According to r2SCAN, the (110) face of A15 IrTi3 (Ti termination above Ir) has a work function of 3.79 eV.